| Crystal | Symmetry | Theory | E_f [eV per atom] | measured |
|---|---|---|---|---|
| AlNaS2 | R-3m | vdW-DF2 | -1.16 | - |
| magnesium metavanadate | C2/c | DFT (r2SCAN) | -2.68 | MgV2O6 (C2/m): formation enthalpy -2208.3 kJ/mol (298 K) |